DFT results

With r2SCAN with spin–orbit coupling, we obtain for ordered In0.5Ga0.5O (space group R-3m) (remark: The undoped crystal's own electrons and holes change the coefficient by 10 μV/K or more up to 10¹⁹ per cm³ at 300 K, up to 10²⁰ at 600 K and up to 10²⁰ at 900 K, and the second set's often at heavier doping and lower temperature too. Those values hang on the overlap, and on giving electrons and holes the same relaxation time. r2SCAN can close a real gap. HSE06 gives these bands a gap of 0.05 eV) a undoped conductivity over relaxation time (a, 300 K) of 23 ×10¹⁸ per Ω m s, a undoped conductivity over relaxation time (a, 600 K) of 32 ×10¹⁸ per Ω m s, a undoped conductivity over relaxation time (a, 900 K) of 42 ×10¹⁸ per Ω m s, a undoped conductivity over relaxation time (c, 300 K) of 1.4 ×10¹⁸ per Ω m s, a undoped conductivity over relaxation time (c, 600 K) of 2.1 ×10¹⁸ per Ω m s and a undoped conductivity over relaxation time (c, 900 K) of 2.9 ×10¹⁸ per Ω m s. With HSE06 with spin–orbit coupling, we obtain for ordered BeGe0.5Si0.5As2 (space group I-4) a undoped conductivity over relaxation time (600 K) of 4.2e-05 ×10¹⁸ per Ω m s and a undoped conductivity over relaxation time (900 K) of 0.0036 ×10¹⁸ per Ω m s. With HSE06 with spin–orbit coupling, we obtain for Ba2TeSe2 (space group I4/mmm) a undoped conductivity over relaxation time (a, 900 K) of 7.3e-05 ×10¹⁸ per Ω m s and a undoped conductivity over relaxation time (c, 900 K) of 0.00013 ×10¹⁸ per Ω m s. With r2SCAN with spin–orbit coupling, we obtain for Ag2MgSiTe4 (space group I-42m) (remark: The undoped crystal's own electrons and holes change the coefficient by 10 μV/K or more up to 10¹⁸ per cm³ at 900 K, and the second set's often at heavier doping and lower temperature too. Those values hang on the gap, and on giving electrons and holes the same relaxation time. r2SCAN usually makes a gap too narrow. HSE06 gives these bands a gap of 1.22 eV) a undoped conductivity over relaxation time (600 K) of 0.00074 ×10¹⁸ per Ω m s and a undoped conductivity over relaxation time (900 K) of 0.025 ×10¹⁸ per Ω m s. Calculations on Ca2ZnBi2 (space group Cmc2_1) with r2SCAN with spin–orbit coupling (remark: The undoped crystal's own electrons and holes change the coefficient by 10 μV/K or more up to 10¹⁹ per cm³ at 300 K, up to 10²⁰ at 600 K and up to 10²⁰ at 900 K, and the second set's often at heavier doping and lower temperature too. Those values, of which some even have their sign reversed, hang on the overlap, and on giving electrons and holes the same relaxation time. r2SCAN can close a real gap. HSE06 gives these bands no gap) yield a undoped conductivity over relaxation time (c, 300 K) of 4.6 ×10¹⁸ per Ω m s, a undoped conductivity over relaxation time (c, 600 K) of 5.6 ×10¹⁸ per Ω m s and a undoped conductivity over relaxation time (c, 900 K) of 7.1 ×10¹⁸ per Ω m s. Calculations on Mg6Bi2PN (space group Fm-3m) with HSE06 with spin–orbit coupling yield a undoped conductivity over relaxation time (300 K) of 6.7e-06 ×10¹⁸ per Ω m s, a undoped conductivity over relaxation time (600 K) of 0.0097 ×10¹⁸ per Ω m s and a undoped conductivity over relaxation time (900 K) of 0.15 ×10¹⁸ per Ω m s. With HSE06 with spin–orbit coupling, we obtain for Hg2P3Cl (space group C2/c) a undoped conductivity over relaxation time (900 K) of 0.00014 ×10¹⁸ per Ω m s. With HSE06 with spin–orbit coupling, we obtain for HgAs2 (space group P-3m1) a undoped conductivity over relaxation time (a, 300 K) of 0.017 ×10¹⁸ per Ω m s, a undoped conductivity over relaxation time (a, 600 K) of 0.60 ×10¹⁸ per Ω m s, a undoped conductivity over relaxation time (a, 900 K) of 2.5 ×10¹⁸ per Ω m s, a undoped conductivity over relaxation time (c, 300 K) of 0.036 ×10¹⁸ per Ω m s, a undoped conductivity over relaxation time (c, 600 K) of 1.2 ×10¹⁸ per Ω m s and a undoped conductivity over relaxation time (c, 900 K) of 4.8 ×10¹⁸ per Ω m s.